Computed values

## CaNiO6Si2 (C2/c)
r²SCAN+U results
free energy of adsorbed OH: 1.10 eV
overpotential of oxygen evolution: 1.23 V
free energy of the step from OH to O: 2.46 eV
distance from 1.6 eV of the free energy of the step from OH to O: 0.86 eV